Simulation summary

AM05 predicts that orthorhombic NaCuSe (Cmme, no. 67) has a unit cell volume (Z = 4) of 300.2 Å³ and a volume per atom of 25.02 Å³.

r²SCAN predicts that orthorhombic TiFeB$_6$ (Pmn2$_1$, no. 31) has a unit cell volume of 368.6 Å³, a number of atoms in the cell of 48 and a volume per atom of 7.680 Å³.

HSE06 gives monoclinic In$_3$GaP$_3$Sb (Cm, no. 8) a unit cell volume of 421.5 Å³ and a number of atoms in the cell of 16.

r²SCAN+D3(BJ) gives Ag3AlGa2O6 (C2/m) a unit cell volume of 276.3 Å³ and a number of formula units Z of 2.

r²SCAN predicts that orthorhombic OsNbO$_4$ (Pnc2, no. 30) has a unit cell volume of 130.9 Å³, a number of formula units Z of 2 and a volume per atom of 10.91 Å³.

rev-vdW-DF2 gives witherite (barium carbonate) a unit cell volume (Z = 4) of 302.4 Å³.

HSEsol gives orthorhombic CdAsP (Pna2$_1$, no. 33) a unit cell volume (12 atoms) of 294.5 Å³.

r²SCAN predicts that ThCr2Si2-type BaRh$_2$As$_2$ has a unit cell volume (10 atoms) of 214.0 Å³.

r²SCAN+rVV10 predicts that trigonal Pu$_3$SeI$_7$ (P3m1, no. 156) has a unit cell volume of 462.1 Å³ and a number of formula units Z of 1.

GGA-PBEsol predicts that tetragonal AlInN$_2$ (P4/mmm, no. 123) has a unit cell volume (4 atoms) of 43.72 Å³.

SevenNet-l3i5 (machine-learned potential) predicts that monoclinic Rb$_4$NaLiB$_2$P$_4$ (Cm, no. 8) has a unit cell volume of 711.6 Å³, a number of formula units Z of 2 and a volume per atom of 29.65 Å³.

GGA-PBEsol gives triclinic K$_5$NaC$_6$O$_{18}$ (P1, no. 1) a unit cell volume of 456.9 Å³ and a number of atoms in the cell of 30.